First-principles data

[HSE06 hybrid DFT] CoLi₂O₃ [Fddd]: unit cell volume = 753.6 Å³, number of formula units Z = 16
[DFT (PBEsol)] Au3CuIn [Pmmn]: unit cell volume = 179.4 Å³, number of formula units Z = 2, volume per atom = 17.94 Å³